Within r2SCAN+rVV10, orthorhombic CBTSe (Ama2) is found to have a shear elastic modulus of 22.7 GPa, a Young's modulus (Y) of 58.1 GPa, a lateral contraction ratio ν of 0.28, a ρ_calc of 5.56 g/cm^3, a bulk modulus of 43.0 GPa and a Ranganathan–Ostoja-Starzewski anisotropy index of 0.15. In the lab, it shows a density of 5.501 g/cm³ (orthorhombic, calculated from X-ray cell).

Within r2SCAN, tetragonal LaAlO (P4/nmm) is found to have a shear elastic modulus of 16 GPa and a Young's modulus (Y) of 43 GPa.

Within r2SCAN, orthorhombic Ni₂PdP (Cmcm) is found to have a shear elastic modulus of 67.4 GPa, a Young's modulus (Y) of 182 GPa, a lateral contraction ratio ν of 0.35, a ρ_calc of 8.94 g/cm^3, a bulk modulus of 201 GPa and a Ranganathan–Ostoja-Starzewski anisotropy index of 0.52.

Within r2SCAN+U, monoclinic VP₂O₆ (C2/c) is found to have a shear elastic modulus of 54.9 GPa, a Young's modulus (Y) of 137 GPa, a lateral contraction ratio ν of 0.24, a ρ_calc of 3.30 g/cm^3, a bulk modulus of 87.3 GPa and a Ranganathan–Ostoja-Starzewski anisotropy index of 1.1.

Within r2SCAN, cubic Rh₃SnB (Pm3̄m) is found to have a shear elastic modulus of 78 GPa and a Young's modulus (Y) of 209 GPa.

tetragonal Mg₆ZnIn (P4/mmm) was studied in r2SCAN, where its shear elastic modulus equals 22.1 GPa, its Young's modulus (Y) equals 57.1 GPa, its lateral contraction ratio ν equals 0.29, its ρ_calc equals 3.22 g/cm^3, its bulk modulus equals 45.4 GPa and its Ranganathan–Ostoja-Starzewski anisotropy index equals 0.33.

Within r2SCAN, cubic Co₂HfIn (Fm3̄m) is found to have a shear elastic modulus of 93 GPa and a Young's modulus (Y) of 230 GPa.

trigonal Bi₈Se₇ (P3̄m1) was studied in r2SCAN+rVV10, where its shear elastic modulus equals 18.9 GPa, its Young's modulus (Y) equals 48.3 GPa, its lateral contraction ratio ν equals 0.28, its ρ_calc equals 8.12 g/cm^3, its bulk modulus equals 33.4 GPa and its Ranganathan–Ostoja-Starzewski anisotropy index equals 2.1.

Within r2SCAN, LTT Nd₂NiO₄ is found to have a shear elastic modulus of 43 GPa and a Young's modulus (Y) of 117 GPa.

orthorhombic SrRhGa₂ (Cmcm) was studied in r2SCAN, where its shear elastic modulus equals 29.7 GPa, its Young's modulus (Y) equals 76.8 GPa, its lateral contraction ratio ν equals 0.29, its ρ_calc equals 6.45 g/cm^3, its bulk modulus equals 58.5 GPa and its Ranganathan–Ostoja-Starzewski anisotropy index equals 0.99.

Within r2SCAN, monoclinic CaZr(AsO₄)₂ (C2/m) is found to have a shear elastic modulus of 39.5 GPa, a Young's modulus (Y) of 97.2 GPa, a lateral contraction ratio ν of 0.23, a ρ_calc of 4.00 g/cm^3, a bulk modulus of 50.7 GPa and a Ranganathan–Ostoja-Starzewski anisotropy index of 1.4.

Within r2SCAN+U, monoclinic Ca₂MnAsO₆ (P2₁/m) is found to have a shear elastic modulus of 88.8 GPa, a Young's modulus (Y) of 225 GPa, a lateral contraction ratio ν of 0.27, a ρ_calc of 4.71 g/cm^3, a bulk modulus of 160 GPa and a Ranganathan–Ostoja-Starzewski anisotropy index of 0.43.

Within r2SCAN, HfFeRhSn (F-43m) is found to have a shear elastic modulus of 74.6 GPa, a Young's modulus (Y) of 195 GPa, a lateral contraction ratio ν of 0.31, a ρ_calc of 11.7 g/cm^3, a bulk modulus of 167 GPa and a Ranganathan–Ostoja-Starzewski anisotropy index of 0.34.

Within r2SCAN, triclinic Ti₁₃S₂₄ (P1̄) is found to have a shear elastic modulus of 35.6 GPa, a Young's modulus (Y) of 85.1 GPa, a lateral contraction ratio ν of 0.19, a ρ_calc of 3.24 g/cm^3, a bulk modulus of 40.2 GPa and a Ranganathan–Ostoja-Starzewski anisotropy index of 1.7.

orthorhombic YAuZn₃ (Cmcm) was studied in r2SCAN, where its shear elastic modulus equals 16.7 GPa, its Young's modulus (Y) equals 47.4 GPa, its lateral contraction ratio ν equals 0.42, its ρ_calc equals 8.63 g/cm^3, its bulk modulus equals 93.6 GPa and its Ranganathan–Ostoja-Starzewski anisotropy index equals 12.

Within r2SCAN, triclinic GdCuW₂O₈ (P1̄) is found to have a shear elastic modulus of 45.5 GPa, a Young's modulus (Y) of 121 GPa, a lateral contraction ratio ν of 0.33, a ρ_calc of 7.90 g/cm^3, a bulk modulus of 117 GPa and a Ranganathan–Ostoja-Starzewski anisotropy index of 0.43.

rhombohedral Fr₂Rb₂Se (R3̄m) was studied in r2SCAN, where its shear elastic modulus equals 2 GPa and its Young's modulus (Y) equals 5 GPa.

rhombohedral Nb₈InSb (R3̄m) was studied in r2SCAN, where its shear elastic modulus equals 50 GPa and its Young's modulus (Y) equals 136 GPa.

orthorhombic lithium iron phosphate (Pnma) was studied in r2SCAN+U, where its shear elastic modulus equals 51 GPa and its Young's modulus (Y) equals 131 GPa.

Within r2SCAN, orthorhombic ZrAlSi (Cmcm) is found to have a shear elastic modulus of 72.7 GPa, a Young's modulus (Y) of 184 GPa, a lateral contraction ratio ν of 0.27, a ρ_calc of 4.79 g/cm^3, a bulk modulus of 132 GPa and a Ranganathan–Ostoja-Starzewski anisotropy index of 0.48.

monoclinic ordered Ca₃Sb₁.₅P₀.₅ (P2₁/c) was studied in r2SCAN+rVV10, where its shear elastic modulus equals 16.5 GPa, its Young's modulus (Y) equals 43.2 GPa, its lateral contraction ratio ν equals 0.31, its ρ_calc equals 3.24 g/cm^3, its bulk modulus equals 36.1 GPa and its Ranganathan–Ostoja-Starzewski anisotropy index equals 0.47.

orthorhombic ScPdZn (Cmcm) was studied in r2SCAN, where its shear elastic modulus equals 46.3 GPa, its Young's modulus (Y) equals 122 GPa, its lateral contraction ratio ν equals 0.32, its ρ_calc equals 7.04 g/cm^3, its bulk modulus equals 113 GPa and its Ranganathan–Ostoja-Starzewski anisotropy index equals 0.22.

rhombohedral HfTiCN (R3m) was studied in r2SCAN+rVV10, where its shear elastic modulus equals 199 GPa and its Young's modulus (Y) equals 479 GPa.

orthorhombic bismuth ferrite (Pna2₁) was studied in r2SCAN+U, where its shear elastic modulus equals 42.6 GPa and its Young's modulus (Y) equals 107 GPa.